Computed values

Sn₀.₃₁Ge₀.₂₈In₀.₂₂Ga₀.₁₉Ox glass / r²SCAN+rVV10 (remark: a learned potential made the glass) / amorphous limit of thermal conductivity (Cahill–Pohl) at 300 K: 0.92 W m⁻¹ K⁻¹ / Cahill-Pohl minimum thermal conductivity at high temperature: 1.0 W m⁻¹ K⁻¹ / compressional wave velocity: 5.00 km/s / vT: 2.55 km/s
strontium-titanium-oxygen glass (20 at.% Sr, 20 at.% Ti and 60 at.% O) / r²SCAN+rVV10 (remark: a learned potential made the glass) / amorphous limit of thermal conductivity (Cahill–Pohl) at 300 K: 0.85 W m⁻¹ K⁻¹ / Cahill-Pohl minimum thermal conductivity at high temperature: 0.95 W m⁻¹ K⁻¹ / compressional wave velocity: 5.01 km/s / vT: 2.59 km/s
As₀.₂₉Ge₀.₂₈Te₀.₂₃Se₀.₂ glass / r²SCAN+rVV10 (remark: a learned potential made the glass; its conductivities tend to be high) / amorphous limit of thermal conductivity (Cahill–Pohl) at 300 K: 0.30 W m⁻¹ K⁻¹ / Cahill-Pohl minimum thermal conductivity at high temperature: 0.31 W m⁻¹ K⁻¹ / compressional wave velocity: 2.51 km/s / vT: 1.37 km/s
Te₀.₄₇Se₀.₃₆Sb₀.₁₇ glass / r²SCAN+rVV10 (remark: a learned potential made the glass; its conductivities tend to be high) / amorphous limit of thermal conductivity (Cahill–Pohl) at 300 K: 0.23 W m⁻¹ K⁻¹ / Cahill-Pohl minimum thermal conductivity at high temperature: 0.24 W m⁻¹ K⁻¹ / compressional wave velocity: 2.15 km/s / vT: 1.12 km/s
Se₀.₆₅Sb₀.₂Ge₀.₁₅ glass / r²SCAN+rVV10 (remark: a learned potential made the glass; its conductivities tend to be high) / amorphous limit of thermal conductivity (Cahill–Pohl) at 300 K: 0.26 W m⁻¹ K⁻¹ / Cahill-Pohl minimum thermal conductivity at high temperature: 0.26 W m⁻¹ K⁻¹ / compressional wave velocity: 2.18 km/s / vT: 1.22 km/s
Al₀.₅₃Hf₀.₂₉Si₀.₁₈Ox glass / r²SCAN+rVV10 (remark: a learned potential made the glass) / amorphous limit of thermal conductivity (Cahill–Pohl) at 300 K: 1.1 W m⁻¹ K⁻¹ / Cahill-Pohl minimum thermal conductivity at high temperature: 1.3 W m⁻¹ K⁻¹ / compressional wave velocity: 5.86 km/s / vT: 3.15 km/s
amorphous Hf55Al45 oxynitride with 50% N / r²SCAN+rVV10 (remark: a learned potential made the glass) / amorphous limit of thermal conductivity (Cahill–Pohl) at 300 K: 1.0 W m⁻¹ K⁻¹ / Cahill-Pohl minimum thermal conductivity at high temperature: 1.2 W m⁻¹ K⁻¹ / compressional wave velocity: 5.50 km/s / vT: 2.95 km/s
silicon-carbon-nitrogen glass (31 at.% Si, 39 at.% C and 30 at.% N, density 3.157 g/cm³) / r²SCAN+rVV10 (remark: a learned potential made the glass) / amorphous limit of thermal conductivity (Cahill–Pohl) at 300 K: 1.7 W m⁻¹ K⁻¹ / Cahill-Pohl minimum thermal conductivity at high temperature: 3.1 W m⁻¹ K⁻¹ / compressional wave velocity: 11.4 km/s / vT: 6.41 km/s
Ge₀.₄₃Se₀.₃₂Sb₀.₂₅ glass / r²SCAN+rVV10 (remark: a learned potential made the glass; its conductivities tend to be high) / amorphous limit of thermal conductivity (Cahill–Pohl) at 300 K: 0.38 W m⁻¹ K⁻¹ / Cahill-Pohl minimum thermal conductivity at high temperature: 0.39 W m⁻¹ K⁻¹ / compressional wave velocity: 3.01 km/s / vT: 1.70 km/s
Te₀.₇₉Se₀.₂₁ glass / r²SCAN+rVV10 (remark: a learned potential made the glass; its conductivities tend to be high) / amorphous limit of thermal conductivity (Cahill–Pohl) at 300 K: 0.22 W m⁻¹ K⁻¹ / Cahill-Pohl minimum thermal conductivity at high temperature: 0.23 W m⁻¹ K⁻¹ / compressional wave velocity: 2.11 km/s / vT: 1.11 km/s
scandium-oxygen glass (40 at.% Sc and 60 at.% O) / r²SCAN+rVV10 (remark: a learned potential made the glass) / amorphous limit of thermal conductivity (Cahill–Pohl) at 300 K: 1.2 W m⁻¹ K⁻¹ / Cahill-Pohl minimum thermal conductivity at high temperature: 1.5 W m⁻¹ K⁻¹ / compressional wave velocity: 7.16 km/s / vT: 3.74 km/s
amorphous Si65N30O5 at 2.504 g/cm³ / r²SCAN+rVV10 (remark: a learned potential made the glass) / amorphous limit of thermal conductivity (Cahill–Pohl) at 300 K: 1.3 W m⁻¹ K⁻¹ / Cahill-Pohl minimum thermal conductivity at high temperature: 1.6 W m⁻¹ K⁻¹ / compressional wave velocity: 8.30 km/s / vT: 4.89 km/s
Ti₀.₇₃Bi₀.₂₇Ox glass / r²SCAN+rVV10 (remark: a learned potential made the glass) / amorphous limit of thermal conductivity (Cahill–Pohl) at 300 K: 0.89 W m⁻¹ K⁻¹ / Cahill-Pohl minimum thermal conductivity at high temperature: 0.98 W m⁻¹ K⁻¹ / compressional wave velocity: 4.66 km/s / vT: 2.49 km/s
Se₀.₆₈Ge₀.₃₂ glass / r²SCAN+rVV10 (remark: a learned potential made the glass; its conductivities tend to be high) / amorphous limit of thermal conductivity (Cahill–Pohl) at 300 K: 0.26 W m⁻¹ K⁻¹ / Cahill-Pohl minimum thermal conductivity at high temperature: 0.26 W m⁻¹ K⁻¹ / compressional wave velocity: 2.18 km/s / vT: 1.22 km/s
amorphous Hf67Zr25Zn8 oxide / r²SCAN+rVV10 (remark: a learned potential made the glass) / amorphous limit of thermal conductivity (Cahill–Pohl) at 300 K: 0.92 W m⁻¹ K⁻¹ / Cahill-Pohl minimum thermal conductivity at high temperature: 1.0 W m⁻¹ K⁻¹ / compressional wave velocity: 4.83 km/s / vT: 2.52 km/s
Zr₀.₇₆Ba₀.₁₇Ti₀.₀₇Ox glass / r²SCAN+rVV10 (remark: a learned potential made the glass) / amorphous limit of thermal conductivity (Cahill–Pohl) at 300 K: 0.95 W m⁻¹ K⁻¹ / Cahill-Pohl minimum thermal conductivity at high temperature: 1.1 W m⁻¹ K⁻¹ / compressional wave velocity: 5.40 km/s / vT: 2.83 km/s